Calculated properties

When Al<sub>2</sub>BaTe<sub>4</sub> [I422, #97] is calculated with r²SCAN+rVV10, the energy above hull is 9 meV/atom, the cohesive energy is 3.87 eV/atom, the density is 4.74 g/cm³ and the formation energy with spin-orbit coupling is -1.043 eV/atom.

When Mg<sub>Al</sub> in Al<sub>2</sub>Ag<sub>2</sub>Se<sub>3</sub>S [C2, #5] (in the growth environment that most promotes this defect) is calculated with r²SCAN with HSE06 band edges, the formation energy with Fermi level at valence band top (charge 0) is 1.30 eV and the formation energy with Fermi level at valence band top (charge -1) is 1.50 eV.

When an a-Nb<sub>0.7</sub>Si<sub>0.3</sub>O<sub>2.35</sub> gate dielectric on Ge<sub>7</sub>Sn is calculated with dielectric-dependent PBE0 (remark: a learned potential made the glass; this method failed its lab check), the theoretical insulator gap is 5.714 eV.

When CdCs<sub>2</sub>O<sub>2</sub> [I4/mmm, #139] (in the Rb<sub>2</sub>CdO<sub>2</sub> lattice) is calculated with DFT-LDA, the theoretical band gap is 1.79 eV.

When cubic NbC(100)/cubic TiIr<sub>3</sub>(100) is calculated with r²SCAN+rVV10, the work of separation is 3.96 J/m², the shortest distance across is 2.03 Å and the contact potential is -1.35 eV.

We ran r2SCAN meta-GGA on Cs4Zn3F10 [Cmce] and found that its electron density of states mass is 0.48 m_e, its effective density of conduction states at 300 K is 8.3e+18 per cm³, its distance to the next conduction band is 0.75 eV, its hole mass is 38 m_e, its hole density of states mass is 21 m_e and its effective density of valence states at 300 K is 2.5e+21 per cm³.

When β-Ge<sub>3</sub>N<sub>4</sub> [P6<sub>3</sub>/m, #176] (under +1.2% shear between [1-100] and [11-20]) is calculated with HSE06 hybrid DFT, the mean electron mass is 0.27 m_e.

When Sn<sub>2</sub>CrTl<sub>3</sub>Se<sub>6</sub> [C2/m, #12] is calculated with r²SCAN+rVV10, the states at Fermi level with spin-orbit coupling is 0.31 per eV per atom.

We ran r2SCAN meta-GGA on the BeMgSi<sub>2</sub>P<sub>4</sub> (100) surface [I-4, #82] and found that its surface ionization energy is 5.02 eV.

We ran r²SCAN+rVV10 on VBSe<sub>3</sub> [R-3, #148] and found that its exfoliation energy is 24.3 meV/Å², its exfoliation energy is 76 meV/atom, its layer states at Fermi level is 0.45 per eV per atom, its layer work function is 6.07 eV and its layer net moment is 1.08 μB per formula unit.

We ran HSE06 hybrid DFT on WZr<sub>3</sub>Ca<sub>3</sub>N<sub>8</sub> [R-3m, #166] and found that its theoretical least direct gap is 1.33 eV, its theoretical band gap with spin-orbit coupling is 1.28 eV and its theoretical least direct gap with spin-orbit coupling is 1.28 eV.

We ran r2SCAN meta-GGA on Ga<sub>2</sub>ZnMg<sub>2</sub> [Amm2, #38] and found that its bulk modulus is 59 GPa.

When YDyGeCl<sub>2</sub> [P3m1, #156] is calculated with HSE06 hybrid DFT (remark: 4f levels left out), the theoretical band gap is 0.40 eV.

We ran AM05 on BaPd2Ge [P63/mmc] and found that its density of states within about 0.4 eV of the Fermi level is 0.567 states/eV per atom.

When the AlCuNiNb (110) surface [F-43m, #216] (d<sub>slab</sub> = 10.6 Å) is calculated with optB86b-vdW, the work function is 4.81 eV.

When Cs(C<sub>2</sub>HO<sub>4</sub>)(C<sub>2</sub>H<sub>2</sub>O<sub>4</sub>)·2H<sub>2</sub>O [P-1, #2] is calculated with r²SCAN+rVV10, the elastic constant (C44) is 16.3 GPa, the elastic constant (C55) is 5.9 GPa, the elastic constant (C66) is 9.8 GPa, the elastic constant (C14) is -1.5 GPa, the elastic constant (C15) is 0.1 GPa and the elastic constant (C16) is 6.0 GPa.